Q: What does DFT-r2SCAN give for Mg2PN3 (space group Cmc21) (-2.4% biaxial strain in the (100) plane)?
A: The hole conductivity effective mass (directional harmonic mean) is 1.135 m₀, the strain energy Es is 12.04 meV per atom and the mean biaxial stress (tension positive) is -7.238 GPa.

Q: What does r²SCAN+U, at the ground state's structure give for LuAlO3 (space group P63cm)?
A: The estimated depth of the Ce³⁺ 5d level below the conduction band edge is -0.05 eV.

Task: estimate the DFT-r2SCAN result for ZnInON (space group Pmc2_1).
Answer: ΔE_hull 51 meV per atom, atomisation energy per atom 3.69 eV atom⁻¹ and D_calc 6.38 g/cm³

Q: What does PBEsol+DMFT at 600 K with a fixed double counting give for Mo4Fe4Si7 (space group I4/mmm)?
A: The magnetic-ion character at the poorer band edge in DMFT, set to 0 if gapless or if a wide band determines the gap is 0.00 %.